DFT results

| Compound | Symmetry | Method | Remark | Result |
|---|---|---|---|---|
| Te₅Se₇ | P1, No. 1 | r²SCAN+D3(BJ) | doubtful: it relaxed to a cell whose proportions differ from the given one's by over 8% | conventional cell volume 360.3 Å³; number of atoms in the cell 12; volume per atom 30.02 Å³ |
| MgCr4S8 | F-43m | r2SCAN | - | conventional cell volume (52 atoms) 977.1 Å³ |
| Bi₈B₂₇O₃₆F₉ | P1, No. 1 | r²SCAN+rVV10 | - | conventional cell volume 1066 Å³; number of formula units Z 1; volume per atom 13.32 Å³ |
| AgNiF₄ (silver nickel fluoride) | Cmmm, No. 65 | LDA | - | conventional cell volume (Z = 2) 146.3 Å³ |
| Mn9Ir4Pd7 | P4/m | r2SCAN | - | conventional cell volume 286.8 Å³; number of formula units Z 1 |
| Zr4Nb4SiGe3 | I4mm | PET-MAD-S 1.6 (machine-learned potential) | - | conventional cell volume 448.6 Å³; number of formula units Z 2 |
| SrAuZn₂Ge (strontium gold zinc germanide) | Fmm2, No. 42 | HSE06 | - | conventional cell volume 418.6 Å³; number of formula units Z 4 |
| KNaC2N2 | C2/c | vdW-DF3-opt1 | - | conventional cell volume 434.3 Å³; number of atoms in the cell 24 |
| Y₅GaSe₅ (yttrium gallium selenide) | C2/m, No. 12 | r²SCANh | - | conventional cell volume (22 atoms) 586.5 Å³; volume per atom 26.66 Å³ |
| Hf₃ZrC (hafnium zirconium carbide) | Pm3̄m, No. 221 | LDA | - | conventional cell volume 90.17 Å³; number of formula units Z 1 |
| half-Heusler TiPtSn | F-43m | PBEsol | - | conventional cell volume 233.0 Å³; number of formula units Z 4 |
| Ge₅C | I4̄m2, No. 119 | PBE | - | conventional cell volume (12 atoms) 237.8 Å³ |
| PdAl3 | Pnma | PBEsol | - | conventional cell volume (16 atoms) 258.0 Å³ |
| LaAlBr₆ (lanthanum aluminum bromide) | Fm3̄m, No. 225 | PET-MAD-S 1.6 (machine-learned potential) | - | conventional cell volume 1273 Å³; number of formula units Z 4 |
| intermetallic CoFe₆ | R3̄m, No. 166 | MACE-MPA-0 (machine-learned potential) | - | conventional cell volume (hexagonal axes, Z = 3) 247.3 Å³ |
| BaV₂O₅(SeO₃) | Pnma, No. 62 | r2SCAN | - | conventional cell volume (48 atoms) 680.6 Å³ |
| BaGa2Ge2 | Cmcm | PET-MAD-S 1.6 (machine-learned potential) | - | conventional cell volume 482.5 Å³; number of atoms in the cell 20 |
| Zr2HfSiO8 | I-4 | N12 | - | conventional cell volume (Z = 2) 249.5 Å³; volume per atom 10.40 Å³ |
| ScSnGe₂ (scandium tin germanide) | Cmcm, No. 63 | PBEsol | - | conventional cell volume (Z = 4) 318.2 Å³ |
| Sr3Nb4O12 | Im-3 | r2SCAN | - | conventional cell volume (Z = 2) 510.7 Å³ |
| BaSrTi₂O₆ (barium strontium titanium oxide) | Amm2, No. 38 | PBE | - | conventional cell volume 258.4 Å³; number of atoms in the cell 20 |
| Hf₆CSb | R3̄, No. 148 | HSE06 | - | conventional cell volume (hexagonal axes) 484.5 Å³; number of atoms in the cell 24; volume per atom 20.19 Å³ |
| intermetallic Mo₃Ru₄Co | Cmm2, No. 35 | vdW-DF | - | conventional cell volume (16 atoms) 235.8 Å³ |
| NbNiCo4 | F-43m | HSE06 | - | conventional cell volume 296.1 Å³; number of atoms in the cell 24 |